Simulation summary

CaAuAs (space group P-6m2)
functional: r2SCAN
unit-cell volume: 68.37 Å³
number of atoms in the cell: 3

PbSi6C5Ge2 (space group R3m)
functional: rev-vdW-DF2
unit cell volume (hexagonal axes, Z = 3): 613.1 Å³

Ag2InAlTe4 (space group Pc)
functional: r2SCAN
volume of the unit cell: 518.7 Å³
number of formula units Z: 2

PbHgSe2 (space group P3m1)
functional: PET-OMat-S+D3(BJ) (machine-learned potential)
conventional cell volume (8 atoms): 255.0 Å³